Calculated properties

AcTc2O8Br (space group C2/m)
functional: DFT-r2SCAN
2p-projected electron count per O site in the occupied bands: 4.6
centre of gravity of the occupied O 2p states with respect to the top of the valence band: -2.94 eV
4p-projected electron count per Br site in the occupied bands: 5.3
centre of gravity of the occupied Br 4p states with respect to the top of the valence band: -0.28 eV